First-principles data

r2SCAN meta-GGA run on LiSi2N3 (space group Cmc21), self-trapped hole finished: trapping energy = 0.36 eV, level above valence band = 1.28 eV, distortion energy = 0.92 eV, hopping barrier = 0.22 eV
r²SCAN+rVV10 run on InAgTeSe (space group Cc), hole self-trapping (remark: no self-trapped carrier was found) finished: trapping energy = 0.00 eV
r2SCAN meta-GGA run on Na2LuMoO8P (space group Ibca), small electron polaron finished: trapping energy = 1.40 eV, level below conduction band = 3.01 eV, distortion energy = 1.61 eV, hopping barrier = 0.53 eV
r2SCAN meta-GGA run on boric oxide-II, hole self-trapping finished: trapping energy = 1.02 eV, level above valence band = 2.66 eV, distortion energy = 1.64 eV, hopping barrier = 0.51 eV